Formula	Space group	Functional	Result
CaAu2GaAl	I-4m2	r2SCAN	E above hull 26 meV atom⁻¹; crystal binding energy relative to isolated atoms 3.70 eV/atom; density of states at the Fermi level 0.45 per eV per atom; unenhanced Sommerfeld coefficient γ 5.35 mJ/(mol K²); crystal density 8.67 g cm⁻³; heat of formation with spin-orbit effects included -0.657 eV/atom
Pd2 Sc3 Zn4	C2/m, no. 12	r2SCAN	E above hull 85 meV atom⁻¹; crystal binding energy relative to isolated atoms 3.45 eV/atom; density of states at the Fermi level 0.62 per eV per atom; unenhanced Sommerfeld coefficient γ 13.05 mJ/(mol K²); crystal density 6.60 g cm⁻³
Au1 Sn1 Ti2	P4/mmm, no. 123	r2SCAN	E above hull 0.0 meV atom⁻¹; crystal binding energy relative to isolated atoms 4.46 eV/atom; density of states at the Fermi level 0.33 per eV per atom; unenhanced Sommerfeld coefficient γ 3.08 mJ/(mol K²); crystal density 9.48 g cm⁻³; heat of formation with spin-orbit effects included -0.464 eV/atom
Cu1 Fe2 Ni8	C2/m, no. 12	r2SCAN	E above hull 55 meV atom⁻¹; crystal binding energy relative to isolated atoms 4.63 eV/atom; density of states at the Fermi level 0.85 per eV per atom; unenhanced Sommerfeld coefficient γ 22.0 mJ/(mol K²); crystal density 8.99 g cm⁻³
Ba4 Rh1 Se1	C2/m, no. 12	r2SCAN+rVV10	E above hull 81 meV atom⁻¹; crystal binding energy relative to isolated atoms 3.75 eV/atom; density of states at the Fermi level 0.56 per eV per atom; unenhanced Sommerfeld coefficient γ 7.86 mJ/(mol K²); crystal density 4.42 g cm⁻³
Ca5 Ga1	P4/mmm, no. 123	r2SCAN	E above hull 50 meV atom⁻¹; crystal binding energy relative to isolated atoms 2.37 eV/atom; density of states at the Fermi level 0.84 per eV per atom; unenhanced Sommerfeld coefficient γ 11.82 mJ/(mol K²); crystal density 2.05 g cm⁻³
In3 Nb12 Ta1	Pmmm, no. 47	r2SCAN	E above hull 4 meV atom⁻¹; crystal binding energy relative to isolated atoms 5.84 eV/atom; density of states at the Fermi level 1.08 per eV per atom; unenhanced Sommerfeld coefficient γ 40.6 mJ/(mol K²); crystal density 9.15 g cm⁻³; heat of formation with spin-orbit effects included -0.074 eV/atom
Pd4PtSn	Cmmm	r2SCAN	E above hull 33 meV atom⁻¹; crystal binding energy relative to isolated atoms 4.54 eV/atom; density of states at the Fermi level 0.57 per eV per atom; unenhanced Sommerfeld coefficient γ 8.10 mJ/(mol K²); crystal density 13.03 g cm⁻³; heat of formation with spin-orbit effects included -0.308 eV/atom
ZrTi2Fe9	R-3m	r2SCAN	E above hull 25 meV atom⁻¹; crystal binding energy relative to isolated atoms 4.89 eV/atom; density of states at the Fermi level 0.37 per eV per atom; unenhanced Sommerfeld coefficient γ 10.6 mJ/(mol K²); crystal density 7.08 g cm⁻³
Ca1 Ge6 Ni4	I-42m, no. 121	r2SCAN	E above hull 95 meV atom⁻¹; crystal binding energy relative to isolated atoms 4.25 eV/atom; density of states at the Fermi level 0.43 per eV per atom; unenhanced Sommerfeld coefficient γ 11.2 mJ/(mol K²); crystal density 6.86 g cm⁻³
Ca2Zn6Si3	P-62m	r2SCAN	E above hull 6 meV atom⁻¹; crystal binding energy relative to isolated atoms 2.78 eV/atom; density of states at the Fermi level 0.19 per eV per atom; unenhanced Sommerfeld coefficient γ 5.0 mJ/(mol K²); crystal density 4.68 g cm⁻³
Ag2 Al3 Ba1	C2/m, no. 12	r2SCAN	E above hull 102 meV atom⁻¹; crystal binding energy relative to isolated atoms 3.28 eV/atom; density of states at the Fermi level 0.34 per eV per atom; unenhanced Sommerfeld coefficient γ 4.86 mJ/(mol K²); crystal density 5.26 g cm⁻³
Cr2CoNi9	P4/mmm	r2SCAN	E above hull 32 meV atom⁻¹; crystal binding energy relative to isolated atoms 4.44 eV/atom; density of states at the Fermi level 1.22 per eV per atom; unenhanced Sommerfeld coefficient γ 34.7 mJ/(mol K²); crystal density 8.73 g cm⁻³
Ir1 Ni1 Zr2	P21/m, no. 11	r2SCAN	E above hull 0.0 meV atom⁻¹; crystal binding energy relative to isolated atoms 6.53 eV/atom; density of states at the Fermi level 0.75 per eV per atom; unenhanced Sommerfeld coefficient γ 7.08 mJ/(mol K²); crystal density 10.26 g cm⁻³; heat of formation with spin-orbit effects included -0.734 eV/atom
Pd2 Sb1 Sr1	Pna21, no. 33	r2SCAN	E above hull 0.0 meV atom⁻¹; crystal binding energy relative to isolated atoms 3.99 eV/atom; density of states at the Fermi level 0.25 per eV per atom; unenhanced Sommerfeld coefficient γ 2.32 mJ/(mol K²); crystal density 7.86 g cm⁻³; heat of formation with spin-orbit effects included -0.846 eV/atom
Ni5 Pt1	C2/m, no. 12	r2SCAN	E above hull 8 meV atom⁻¹; crystal binding energy relative to isolated atoms 4.88 eV/atom; density of states at the Fermi level 0.89 per eV per atom; unenhanced Sommerfeld coefficient γ 12.66 mJ/(mol K²); crystal density 11.75 g cm⁻³; heat of formation with spin-orbit effects included -0.051 eV/atom
Ba2 Rh5 Sb4	Fmmm, no. 69	r2SCAN	E above hull 92 meV atom⁻¹; crystal binding energy relative to isolated atoms 4.42 eV/atom; density of states at the Fermi level 0.57 per eV per atom; unenhanced Sommerfeld coefficient γ 14.7 mJ/(mol K²); crystal density 8.30 g cm⁻³; heat of formation with spin-orbit effects included -0.651 eV/atom
Bi3 Sc3 Zr2	P63/mcm, no. 193	r2SCAN	E above hull 36 meV atom⁻¹; crystal binding energy relative to isolated atoms 4.41 eV/atom; density of states at the Fermi level 0.46 per eV per atom; unenhanced Sommerfeld coefficient γ 8.64 mJ/(mol K²); crystal density 8.08 g cm⁻³; heat of formation with spin-orbit effects included -0.579 eV/atom
Ga2 Ge1 Po1	I-42d, no. 122	r2SCAN+rVV10	E above hull 6 meV atom⁻¹; crystal binding energy relative to isolated atoms 3.26 eV/atom; density of states at the Fermi level 0.001 per eV per atom; unenhanced Sommerfeld coefficient γ 0.012 mJ/(mol K²); crystal density 6.36 g cm⁻³; heat of formation with spin-orbit effects included -0.073 eV/atom
Ga1 Hf1 Ir1 Mg1	F-43m, no. 216	r2SCAN	E above hull 108 meV atom⁻¹; crystal binding energy relative to isolated atoms 5.10 eV/atom; density of states at the Fermi level 0.42 per eV per atom; unenhanced Sommerfeld coefficient γ 3.96 mJ/(mol K²); crystal density 11.56 g cm⁻³; heat of formation with spin-orbit effects included -0.584 eV/atom
Ni5Ir	P-62m	r2SCAN	E above hull 27 meV atom⁻¹; crystal binding energy relative to isolated atoms 5.04 eV/atom; density of states at the Fermi level 1.16 per eV per atom; unenhanced Sommerfeld coefficient γ 16.44 mJ/(mol K²); crystal density 11.93 g cm⁻³; heat of formation with spin-orbit effects included 0.017 eV/atom
Y5PS5	C2/m	r2SCAN	E above hull 0.0 meV atom⁻¹; crystal binding energy relative to isolated atoms 5.83 eV/atom; density of states at the Fermi level 0.27 per eV per atom; unenhanced Sommerfeld coefficient γ 6.9 mJ/(mol K²); crystal density 4.11 g cm⁻³
Ni1 Rh4 Si2	R-3m, no. 166	r2SCAN	E above hull 13 meV atom⁻¹; crystal binding energy relative to isolated atoms 5.74 eV/atom; density of states at the Fermi level 0.50 per eV per atom; unenhanced Sommerfeld coefficient γ 8.26 mJ/(mol K²); crystal density 9.37 g cm⁻³
Au2 Ir1 Sr8	C2/m, no. 12	r2SCAN+rVV10	E above hull 68 meV atom⁻¹; crystal binding energy relative to isolated atoms 3.11 eV/atom; density of states at the Fermi level 0.69 per eV per atom; unenhanced Sommerfeld coefficient γ 17.8 mJ/(mol K²); crystal density 4.60 g cm⁻³; heat of formation with spin-orbit effects included -0.293 eV/atom
SrCrC	P4/nmm	r2SCAN+rVV10	E above hull 135 meV atom⁻¹; crystal binding energy relative to isolated atoms 4.44 eV/atom; density of states at the Fermi level 0.39 per eV per atom; unenhanced Sommerfeld coefficient γ 2.79 mJ/(mol K²); crystal density 4.25 g cm⁻³
Ag1 K4 Pu3 S8	C2/m, no. 12	r2SCAN+rVV10	E above hull 33 meV atom⁻¹; crystal binding energy relative to isolated atoms 4.30 eV/atom; density of states at the Fermi level 0.49 per eV per atom; unenhanced Sommerfeld coefficient γ 18.6 mJ/(mol K²); crystal density 5.06 g cm⁻³; heat of formation with spin-orbit effects included -1.644 eV/atom
Au1 Mn7 N2	P4/mmm, no. 123	r2SCAN	E above hull 0.0 meV atom⁻¹; crystal binding energy relative to isolated atoms 3.97 eV/atom; density of states at the Fermi level 0.28 per eV per atom; unenhanced Sommerfeld coefficient γ 6.7 mJ/(mol K²); crystal density 7.93 g cm⁻³; heat of formation with spin-orbit effects included -0.421 eV/atom
Mg13 Mn1	C2/m, no. 12	r2SCAN	E above hull 35 meV atom⁻¹; crystal binding energy relative to isolated atoms 1.79 eV/atom; density of states at the Fermi level 0.40 per eV per atom; unenhanced Sommerfeld coefficient γ 13.3 mJ/(mol K²); crystal density 1.98 g cm⁻³
Hf2Zn3Ga3	Pmmm	r2SCAN	E above hull 0.0 meV atom⁻¹; crystal binding energy relative to isolated atoms 3.63 eV/atom; density of states at the Fermi level 0.22 per eV per atom; unenhanced Sommerfeld coefficient γ 4.16 mJ/(mol K²); crystal density 9.86 g cm⁻³; heat of formation with spin-orbit effects included -0.417 eV/atom
ScPd5S	P4/mmm	r2SCAN	E above hull 71 meV atom⁻¹; crystal binding energy relative to isolated atoms 4.56 eV/atom; density of states at the Fermi level 0.55 per eV per atom; unenhanced Sommerfeld coefficient γ 9.10 mJ/(mol K²); crystal density 9.22 g cm⁻³
Mn2 S4 Tl1	P2/m, no. 10	r2SCAN	E above hull 4 meV atom⁻¹; crystal binding energy relative to isolated atoms 3.66 eV/atom; density of states at the Fermi level 0.40 per eV per atom; unenhanced Sommerfeld coefficient γ 6.65 mJ/(mol K²); crystal density 4.63 g cm⁻³; heat of formation with spin-orbit effects included -0.732 eV/atom
MnPt9Sb2	P4/mmm	r2SCAN	E above hull 62 meV atom⁻¹; crystal binding energy relative to isolated atoms 5.25 eV/atom; density of states at the Fermi level 0.36 per eV per atom; unenhanced Sommerfeld coefficient γ 10.1 mJ/(mol K²); crystal density 17.66 g cm⁻³; heat of formation with spin-orbit effects included -0.255 eV/atom